Calculated properties

[r²SCAN] Ca16 O32 Ru1 Si7 (011) in P1: E_surf = 1.07 J/m²
[HISS] As1 Ca2 Mg1 P1 (010) in Cmc21, film thickness 7.9 Å: E_vac − E_CBM = 1.94 eV
[HSE06 with spin–orbit coupling] WO3 in Cmcm, holes: Seebeck coefficient at 300 K and a carrier concentration of 1e+18 cm⁻³ = 723 uV/K, Seebeck coefficient at 300 K and a carrier concentration of 1e+19 cm⁻³ = 525 uV/K, Seebeck coefficient at 300 K and a carrier concentration of 1e+20 cm⁻³ = 326 uV/K, Seebeck coefficient at 300 K and a carrier concentration of 1e+21 cm⁻³ = 130 uV/K
[r2SCAN+U and HSE06] Ag2 Mn3 O14 P4 in P-1: highest longitudinal-optic (LO) polar mode frequency = 1215 1/cm
[r²SCAN] Ga2 Mg3 Sr1 in Immm: spectral reflectance R(λ) at 450 nm = 65 %, spectral reflectance R(λ) at 550 nm = 61 %, spectral reflectance R(λ) at 633 nm = 60 %, spectral reflectance R(λ) at 650 nm = 60 %
[r²SCAN] Ti3Ru4Ga in Pmmm: stiffness coefficient c44 = 133 GPa, stiffness coefficient c55 = 100 GPa, stiffness coefficient c66 = 96.4 GPa
[r²SCAN] Al1 Cs1 H1 P1 in P63mc: ΔH_f = -0.57 eV per atom
[HSE] Bi1 I1 La4 O4 in P4/mmm: volume per atom = 23.5 Å^3/atom
[r2SCAN+rVV10] In2 Te8 Zn5 in I-4m2: CBM effective mass = 0.18 m0
[r²SCAN] Bi1 F2 O2 Y1 in P-4m2: V_zz at the O nucleus = -2.38 ×10²¹ V/m², η_Q(O) = 0.87, O NQCC (absolute value) = 1.48 MHz, highest nuclear quadrupole resonance frequency of oxygen = 0.398 MHz, V_zz at the F nucleus = -0.59 ×10²¹ V/m², η_Q(F) = 0.64
[r²SCAN] Cu1 In1 S4 Si1 in I-4 (remark: without LO-TO splitting): top zone-centre optical mode = 521 1/cm
[PET-MAD-S 1.6 (machine-learned potential)] Co1 Nb1 Rh1 Zn1 in I-4m2, external pressure of 20 GPa: volume per atom = 12.6 Å^3/atom
[HLE17] C6H7NO3 in P21/m: CBM effective mass = 3.22 m0
[PET-MAD-S 1.6 (machine-learned potential)] F7 K3 Mg2 in I4/mmm: c44 = 27.59 GPa, Poisson's ratio ν_H in the Hill approximation = 0.257, longitudinal wave velocity of the polycrystalline aggregate = 6.094 km/s, polycrystalline transverse sound velocity = 3.487 km/s, Debye temperature from elastic constants = 481.0 K
[r²SCAN] SrIr2O6 in P-31m, (10-11) surface, ending in 2 O over Ir, from the bulk band edges: E_vac − E_VBM = 5.37 eV
[r2SCAN+rVV10] In4SnSe7 in Pmn21: electron effective mass along b = 0.52 m0, electron effective mass along [001] = 0.75 m0, conduction-band effective mass along a = 2.3 m0
[r2SCAN with HSE06 band edges] CaAl2 contact to 6H-SiC(0001) (remark: this method failed its lab check): E_c − E_F at the interface = 1.05 eV, E_F − E_v at the interface = 1.86 eV
[r2SCAN+rVV10] C5H4CuNS in C2/c: energy above hull (E_hull) = 215 meV atom⁻¹, E_coh = 4.98 eV per atom, crystal density = 2.10 g/cm^3
[r²SCAN] Be4B contact to ZnTe(110): specific interfacial energy = 1.18 J/m²
[r²SCAN] Ba3Ag2Zn4 in C2/m (remark: metallic, and in good metals electrons carry most of the heat): bulk modulus divided by modulus of rigidity = 3.72, longitudinal elastic wave velocity (v_l) = 2.81 km/s, shear wave velocity = 1.25 km/s, mean sound velocity v_m = 1.41 km/s, Debye temperature (Θ_D) = 137 K, amorphous limit of the lattice thermal conductivity = 0.32 W m⁻¹ K⁻¹
[r²SCAN] La2 Pd9 Zr1 in P4/mmm: imaginary part of the interband dielectric function at 0.5 eV = 21, imaginary part of the interband dielectric function at 0.75 eV = 6.3, imaginary part of the interband dielectric function at 1 eV = 3.2, imaginary part of the interband dielectric function at 1.25 eV = 3.1, imaginary part of the interband dielectric function at 1.5 eV = 5.0, imaginary part of the interband dielectric function at 2 eV = 27
[r²SCAN] C2 Hf3 Nb1 Sn2 in P3m1: ⟨ε_2^inter⟩ (800–2500 nm) = 28
[N12] Ni1 Pd2 Pt1 Si2 in Pmm2, superlattice, 3/3 stacking: ΔH_f = -0.78 eV per atom
[r²SCAN] Ca1 Ni5 Zn7 in Imm2: V_zz at the Ca nucleus = 1.28 ×10²¹ V/m², η_Q(Ca) = 0.06, Ca NQCC (absolute value) = 1.27 MHz, highest nuclear quadrupole resonance frequency of calcium = 0.271 MHz